First-principles data

compound	symmetry	system	observed	theory	remark	result
AlCoNb	Amm2	-	-	r2SCAN	-	plasma frequency 1.40 eV; rms Fermi velocity 1.19 ×10⁵ m/s; resistivity times mean free path 32.4 ×10⁻¹⁶ Ω m²; lowest plasma frequency 1.15 eV; highest plasma frequency 1.68 eV; resistivity times mean free path along best axis 23.6 ×10⁻¹⁶ Ω m²
Sr3Tm2Si5	Immm	-	-	r2SCAN	-	volume 25.7 Å³ per atom
IrFe2Ba3O9	P-3m1	-	-	r²SCAN+U	-	nearest neighbours (Fe–O) 1.93 Å; nearest neighbours (Ir–O) 1.95 Å; nearest neighbours (Ba–O) 2.84 Å
Pm-3m Ca3SnO(100) on Fm-3m PbSe(100)	-	-	-	r²SCAN+rVV10	-	work of separation 0.83 J/m²; shortest distance across 2.42 Å
La4Pt2Si5Ge	Fmm2	-	-	r2SCAN	-	volume 22.2 Å³ per atom
CaPt2InSi	P4/nmm	-	-	r2SCAN	-	states at Fermi level with spin-orbit coupling 0.50 per eV per atom
MoScN2	R-3m	-	-	r2SCAN	-	shear modulus 170 GPa; Young's modulus 417 GPa; Poisson ratio 0.23; density 6.65 g/cm³; hydrostatic bulk modulus 255 GPa; universal anisotropy index 0.55
FeTa8	I4/mmm	-	-	r²SCAN + spin-orbit coupling	-	orbital moments (spins along c, Fe) 0.063 μB; orbital moments (spins along [110], Fe) 0.072 μB
Sn(100) on top of Ti-terminated Ti2AlC(0001)	-	-	-	r²SCAN+rVV10	this method failed its lab check	work of separation 3.35 J/m²; work of adhesion (at most twice the metal's surface energy) 1.19 J/m²; contact angle 0 degrees
Mn3CsO6	C2	-	-	r²SCAN+U	-	magnetic moment 0.00 μB per atom
Zn8TeSe7	F-43m	Te vacancy	-	r²SCAN with HSE06 band edges	further charges may be stable	transition level above valence band (+2/0) 1.13 eV; transition level below conduction band (+2/0) 0.99 eV
ScTaMn4	R3m	-	-	r2SCAN	-	permittivity at 633 nm (ε1) 2.1; permittivity at 633 nm (ε2) 27
HfPtCuIn	F-43m	(110) surface, 4.6 Å film	-	HSEsol+SOC	doubtful: it includes the strain energy of another functional's geometry	surface energy 1.74 J/m²
monolayer PtTe2 stacked on monolayer PtTeSe	-	-	-	r²SCAN+rVV10	unreliable, as it has next to no gap	binding energy 15.78 meV/Å²; spacing 3.421 Å; interface dipole -0.338 eV
Pt4FeSr2Ge3	P-4m2	-	-	r2SCAN	-	nearest neighbours (Pt–Ge) 2.50 Å; nearest neighbours (Fe–Pt) 2.53 Å; nearest neighbours (Sr–Pt) 3.33 Å
Pt14MnTa	P4/mmm	-	-	r2SCAN	-	states at the Fermi level 1.06 per eV per atom
SnCoSr2O6	P4/mmm	-	-	r²SCAN+U	-	states at the Fermi level per eV per atom of its element (Sr 4d) 0.001; states at the Fermi level per eV per atom of its element (Co 3d) 0.11; states at the Fermi level per eV per atom of its element (Sn 5s) 0.003; states at the Fermi level per eV per atom of its element (Sn 5p) 0.008; states at the Fermi level per eV per atom of its element (O 2p) 0.060
Ti7Hf3O20	P2/c	-	-	HSE06, on the structure from HSEsol, of the electrons alone, at long wavelengths	-	refractive index in HSE06 2.308; birefringence in HSE06 0.158
calcium zirconate	R-3	-	CaZrO3 (perovskite type, Pnma): density = 4.621 g/cm³ (X-ray cell volume)	r2SCAN	-	density 4.36 g/cm³; energy above competing phases 17 meV/atom; cohesive energy 6.84 eV/atom
Co2NiPt	P4/mmm	u: 7.3, double counting: fixed, bands: r2scan, kelvin: 600	-	r²SCAN+DMFT at 600 K with U = 7.3 eV and a fixed double counting	-	magnetic ions' share of the states at the poorer edge of the gap by DMFT, taken as 0 if there is no gap or a wide band sets it 0.00 %
Na2NiO3	Fddd	-	-	r²SCAN+U	-	volume 9.8 Å³ per atom
RbPuSn2F8	P2/m	-	-	r²SCAN+rVV10	-	electrons per atom (filled shells, Sn 5s) 1.7; band centre from the valence band top (filled shells, Sn 5s) -5.23 eV; electrons per atom (filled shells, Sn 5p) 0.8; band centre from the valence band top (filled shells, Sn 5p) -5.73 eV; electrons per atom (filled shells, F 2p) 5.6; band centre from the valence band top (filled shells, F 2p) -5.86 eV
Sn2Ru3Nb2	R3m	-	-	r2SCAN	-	rms displacement along one axis at 0 K (Nb) 0.033 Å; rms displacement along one axis at 0 K (Ru) 0.032 Å; rms displacement along one axis at 0 K (Sn) 0.032 Å
amorphous 39.1Al2O3·37.7HfO2·17.4SiO2·5.8La2O3	-	-	-	r²SCAN+rVV10	a learned potential made the glass	mean Born charge (Al) 2.85 e; mean Born charge (Hf) 4.58 e; mean Born charge (La) 4.08 e; mean Born charge (O) -2.04 e; mean Born charge (Si) 3.30 e